Simulation summary

Within DFT (r2SCAN), SnIn2Mg5 (Immm) is found to have a Vzz at the Sn nucleus of 8.56 ×10²¹ V/m² and a tin electric field gradient (EFG) asymmetry parameter of 0.09.

In2LaCa3 (Pmc2_1) was studied in DFT (r2SCAN), where its mean Bader atomic volume of calcium equals 17.6 Å3, its mean Bader atomic volume of lanthanum equals 30.6 Å3 and its mean Bader atomic volume of indium equals 56.4 Å3.

BaPd2In2 (C2/m) was studied in DFT (r2SCAN), where its hyperbolic spectral bandwidth Δ(ħω) equals 0.00 eV and its mean imaginary part of the interband dielectric function from 800 to 2500 nm equals 31.

Within HSE06+SOC, holes in the valence band of InS (P6_3/mmc) is found to have a S at carrier concentration 1e+18 cm⁻³ and T = 600 K of 558 μV K⁻¹, a S at carrier concentration 1e+19 cm⁻³ and T = 600 K of 361 μV K⁻¹ and a S at carrier concentration 1e+20 cm⁻³ and T = 600 K of 175 μV K⁻¹.

Within DFT (r2SCAN), Gd3AlC (Pm-3m) is found to have an average frequency weighted by the Gd partial VDOS of 96 cm-1, an average frequency weighted by the Al partial VDOS of 172 cm-1 and an average frequency weighted by the C partial VDOS of 388 cm-1.

Within DFT (r2SCAN), Gd2O2Se (P-3m1) is found to have a valence-band separation Ev1 − Ev2 within the VBM spin channel of 0.00 eV.

Within a dielectric-dependent hybrid+SOC, the Ca0.5Pb0.5HfO3/SrTiO3 interface (substrate: GdScO3(001)) is found to have a barrier height for holes going from the first layer to the second layer of 0.806 eV, a calculated band gap of the first layer of 4.280 eV and a calculated band gap of the second layer of 3.403 eV.

Within DFT (PBEsol), Nb2BaO6 (Pbam) is found to have a relative permittivity εr (electronic contribution, averaged over directions) of 5.399 and a static refractive index n(0) averaged over directions of 2.324.

Within r2SCAN with HSE06 band edges, a F-for-O substitution in MoLa6O12 (R-3) (Wyckoff position 18f (0.04, 0.18, 0.89)) (remark: further charges may be stable) is found to have a 300 K emission peak width (FWHM) for capture of a VBM hole by the 0 charge state of 0.64 eV.

Within r2SCAN+rVV10 shifted to the HSE06 gap, In2CdSe2S2 (C2) is found to have a static refractive index n(0) of 2.46, a high-frequency relative permittivity of 6.07, a refractive index at 589 nm of 2.74, a birefringence in the long-wavelength limit of 0.042, a birefringence Δn at 589 nm of 0.134 and a direct absorption onset at α = 1 μm⁻¹ of 2.19 eV.

Within DFT (r2SCAN), UPbNa2S4 (P2/m) is found to have an electron effective mass along b of 2.9 m_0 and an electron effective mass along [100] of 3.8 m_0.

CeK3Br6 (P2_1/c) was studied in r2SCAN+U, where its Ce atomic magnetic moment μ(Ce) equals 1.01 μB.